a calculation of effective masses (r2SCAN on HSE06's structure, without spin-orbit coupling) run on RbCa2Ta3O10 [P4/mmm] (remark: or more) finished: electron mass in the heaviest direction = 50 mₑ, hole mass in the heaviest direction = 50 mₑ
r2SCAN+D4 run on I2NPZr2 [P21/m] (remark: or more) finished: electron mass in the heaviest direction = 50 mₑ